At the HSE06 level, Ta3NbNi2 in #42 shows a volume of the conventional unit cell of 370.6 Å³ and a number of formula units Z of 4.

At the PBEsol level, CsYIn2Br5Cl in #1 shows a volume of the conventional unit cell of 387.2 Å³ and a number of formula units Z of 1.

According to PBEsol, Sb2SO6 in C2/c has a volume of the conventional unit cell of 482.5 Å³ and a number of formula units Z of 4.

According to r2SCAN, Sc6CuIn2 in P-62m has a volume of the conventional unit cell of 202.1 Å³ and a number of atoms in the cell of 9.

At the r2SCAN level, SrIr3Ga2 in P6/mmm shows a volume of the conventional unit cell (6 atoms) of 106.3 Å³ and a volume per atom of 17.72 Å³.

At the r2SCAN level, MgTiN2 in #62 shows a volume of the conventional unit cell (Z = 4) of 183.0 Å³ and a volume per atom of 11.44 Å³.

At the PBE+D3(BJ) level, rhombohedral Bi2Se3 in R-3m shows a volume of the conventional unit cell (hexagonal axes) of 423.1 Å³ and a number of formula units Z of 3.

At the r2SCAN level, Lu2Co7 in #166 shows a volume of the conventional unit cell (hexagonal axes) of 745.7 Å³ and a number of formula units Z of 6.